Calculated properties

Crystal  Symmetry  System  Method  Result  experiment
AuGaO2  P63/mmc  at 600 K  DFT (r2SCAN)  lattice contribution to the thermal conductivity 10 W/(m K); isotopically pure κ_ph 10 W/(m K); lattice thermal conductivity κ_L for 100 nm grains 7.1 W/(m K); lattice contribution to the thermal diffusivity 3.2 mm²/s; isochoric heat capacity Cv 3.23 MJ/(m³ K); heat-capacity-weighted anharmonic phonon linewidth as a percentage of frequency 3.2  -
dicalcium cuprate  No. 71  at 600 K  DFT (r2SCAN)  a-axis phonon thermal conductivity κ_ph 4.2 W/(m K); κ_L,b 5.6 W/(m K); lattice thermal conductivity along the c axis 4.7 W/(m K)  -
BiAsO3  No. 14  at 300 K  r2SCAN+rVV10  lattice contribution to the thermal conductivity 2.0 W/(m K); isotopically pure κ_ph 2.0 W/(m K); lattice thermal conductivity κ_L for 100 nm grains 1.6 W/(m K); lattice contribution to the thermal diffusivity 0.91 mm²/s; isochoric heat capacity Cv 2.22 MJ/(m³ K); heat-capacity-weighted anharmonic phonon linewidth as a percentage of frequency 3.0  -
Zr2TiS6  C2/m  at 300 K  r2SCAN+rVV10  lattice contribution to the thermal conductivity 4.3 W/(m K); isotopically pure κ_ph 4.3 W/(m K); lattice thermal conductivity κ_L for 100 nm grains 2.7 W/(m K); lattice contribution to the thermal diffusivity 2.5 mm²/s; isochoric heat capacity Cv 1.71 MJ/(m³ K); heat-capacity-weighted anharmonic phonon linewidth as a percentage of frequency 7.1  -
NdBi2O4Cl  No. 123  at 300 K  DFT (r2SCAN)  a-axis phonon thermal conductivity κ_ph 8.0 W/(m K); κ_L,b 8.0 W/(m K); lattice thermal conductivity along the c axis 1.1 W/(m K)  -
Sr2SnO4  Pbam  at 300 K  DFT (r2SCAN)  a-axis phonon thermal conductivity κ_ph 6.8 W/(m K); κ_L,b 8.2 W/(m K); lattice thermal conductivity along the c axis 12 W/(m K)  -
CoNbO4  C2/m  at 300 K  r2SCAN+U  lattice contribution to the thermal conductivity 27 W/(m K); isotopically pure κ_ph 27 W/(m K); lattice thermal conductivity κ_L for 100 nm grains 14 W/(m K); lattice contribution to the thermal diffusivity 11 mm²/s; isochoric heat capacity Cv 2.48 MJ/(m³ K); heat-capacity-weighted anharmonic phonon linewidth as a percentage of frequency 0.76  -
SrHfO3  Pnma  at 300 K  DFT (r2SCAN)  lattice contribution to the thermal conductivity 4.5 W/(m K); isotopically pure κ_ph 4.5 W/(m K); lattice thermal conductivity κ_L for 100 nm grains 3.5 W/(m K); lattice contribution to the thermal diffusivity 1.8 mm²/s; isochoric heat capacity Cv 2.49 MJ/(m³ K); heat-capacity-weighted anharmonic phonon linewidth as a percentage of frequency 2.7  thermal conductivity = 4.54 W/(m K) (orthorhombic perovskite, ceramic, 298 K, 91% dense, laser flash)